| Compound | Space group | System | Theory | Remark | Result |
|---|---|---|---|---|---|
| (110)-oriented beta-RbCuC2 surface | - | 6.3 Å thick film | HSE | - | computed E_gap 3.41 eV |
| CaSc2S4 | Pnma, orthorhombic | - | r²SCAN | - | highest polar LO phonon frequency 418 cm-1 |
| NaAu(IO3)4 | P1, triclinic | missing gold atom (v_Au) | HSE | further charges may be stable | transition level ε(+/3+) measured from the VBM 0.47 eV; transition level ε(+/3+) measured down from the CBM 3.13 eV; transition level ε(−/+) measured from the VBM 2.35 eV; transition level ε(−/+) measured down from the CBM 1.24 eV; transition level ε(3−/−) measured from the VBM 2.52 eV; transition level ε(3−/−) measured down from the CBM 1.07 eV |
| Pd3In2S2 | R-3m | - | MS-B86bl | doubtful: it includes the strain energy of another functional's geometry | ΔHf -0.43 eV per atom |
| MgCuAu4Al2 | R-3m, rhombohedral | - | r²SCAN | - | ΔHf -0.36 eV per atom |
| Rb2EuCl4 | I4/mmm, tetragonal | - | r2SCAN+rVV10 | - | Rb 4p orbital occupancy per atom 6.0; occupied Rb 4p band center relative to the valence band maximum -13.28 eV; Eu 5d orbital occupancy per atom 1.0; occupied Eu 5d band center relative to the valence band maximum -5.92 eV; Eu 4f orbital occupancy per atom 7.0; occupied Eu 4f band center relative to the valence band maximum -0.11 eV |
| Zn2SiSe4 | I-42m, tetragonal | - | r²SCAN | - | E_hull 12 meV/atom; cohesive energy 3.23 eV per atom; density 4.69 g cm⁻³ |
| tin sesquiselenide | R-3c, rhombohedral | - | HSE | - | DOS within ~0.2 eV of EF 0.407 states/eV per atom |
| C8H6Se2 | P2_1/c, monoclinic | - | HSE06+D3(BJ) | - | volume 12.0 A^3/atom |
| TlUV2O8 | P-3m1, trigonal | - | r2SCAN+U | - | Vzz at the Tl nucleus -8.06 ×10²¹ V/m²; quadrupole asymmetry parameter for thallium 0.00; Vzz at the V nucleus -2.93 ×10²¹ V/m²; quadrupole asymmetry parameter for vanadium 0.00; modulus of the vanadium nuclear quadrupole coupling e²Qq/h 3.68 MHz; position of the highest-frequency peak in the vanadium NQR spectrum 0.789 MHz |
| AgGeSbO5 | C2/c, monoclinic | germanium on the antimony site (Ge_Sb) | HSE | further charges may be stable | transition level ε(−/0) measured from the VBM 0.61 eV; transition level ε(−/0) measured down from the CBM 1.50 eV |
| sodium fluoride (100) (Fm-3m) grown on CuPN2 (101) (I-42d) | - | - | r2SCAN+rVV10 with HSE06 band edges | - | valence band step from CuPN2 to NaF -3.09 eV; conduction band step from CuPN2 to NaF 2.46 eV |
| neodymium bromide | Cmcm, orthorhombic | - | HSE | 4f levels left out | computed smallest direct gap 3.86 eV |
| Rb2Se2 | P-62m, hexagonal | antimony-for-selenium substitution (Sb_Se), 4h position, fractional coordinates 1/3, 2/3, 0.2 | r2SCAN+rVV10 with HSE06 band edges | - | structural relaxation energy after a defect of charge -1 captures a hole 0.31 eV; mean phonon energy ħω for hole capture at q = -1 19 meV; lower limit on the Huang–Rhys factor for hole capture by a center of charge -1 16.7 |
| a-Dy0.7Hf0.3O1.65/4H-SiC interface | - | - | r2SCAN with hybrid band edges | a learned potential made the glass; this method failed a lab check: barrier for electrons; 4f levels left out | electron injection barrier 0.062 eV |
| CeAuCd | P-62m, hexagonal | - | r²SCAN | - | R(450 nm) 54 %; R(550 nm) 52 %; R(633 nm) 58 %; R(650 nm) 59 % |